Computed values

We ran DFT (r2SCAN) on Si₈TaTi₆Zr in Pmm2 and found that its cell volume is 240.9 Å³, its number of formula units Z is 1 and its volume per atom is 15.06 Å³.

When beta-InSe is calculated with r²SCAN+rVV10, the cell volume (Z = 4) is 236.6 Å³.

When BHN in P2₁/c is calculated with r²SCAN+rVV10, the cell volume (Z = 8) is 212.4 Å³.

We ran DFT (r2SCAN) on O₁₂RuSr₈Ti in R3̄ and found that its cell volume (hexagonal axes, 66 atoms) is 982.2 Å³.

When YZr2Ni3InBi2 in Imm2 is calculated with r²SCAN+rVV10, the cell volume is 365.6 Å³ and the number of formula units Z is 2.

When ZnRh2O4 in Fd-3m is calculated with SevenNet-l3i5 (machine-learned potential), the cell volume is 647.5 Å³ and the number of atoms in the cell is 56.

When La5Lu3Hf8O28 in C2 is calculated with r²SCANh, the cell volume (88 atoms) is 1210 Å³.

We ran DFT (r2SCAN) on ε-FeSi-type NiSi and found that its cell volume is 89.01 Å³ and its number of formula units Z is 4.

We ran DFT (r2SCAN) on hexagonal diamond Si in P63/mmc and found that its cell volume is 80.46 Å³, its number of atoms in the cell is 4 and its volume per atom is 20.12 Å³.

We ran PET-MAD-S 1.6 (machine-learned potential) on Mo₂O₉Sr₃ in R3̄c and found that its cell volume (hexagonal axes, 84 atoms) is 1107 Å³.

When Ru₂SiTi in Fm3̄m is calculated with DFT-PBEsol, the cell volume (16 atoms) is 209.3 Å³.

We ran DFT (r2SCAN) on Al₃Au₃FeOs in P4mm and found that its cell volume (Z = 1) is 118.3 Å³.